DFT results

Compound & Symmetry & Theory & Remark & Result \\
\hline
La₄RuBrCl₃ & P1̄, #2 & HSEsol & - & total magnetic moment 0.00 μB per formula unit \\
La₂PtBiSb & R3m, #160 & r2SCAN+D4 & - & total magnetic moment per formula unit 0.00 μB \\
SrMnWO6 & P21/c & r2SCAN+U & the magnetic order is undecided & total spin moment 3.00 μB/formula unit \\
NaMg3Ga8 & P3m1 & r2SCAN meta-GGA & - & total magnetic moment per formula unit 0.00 μB \\